First-principles data

Calculations on tetragonal Pd₆TiSc [P4/mmm] (ε_biax = +1% in the (001) plane) with GGA-PBEsol yield an energy relative to the unstrained cell of 1.700 meV/atom and a mean in-plane stress, positive in tension of 1.971 GPa.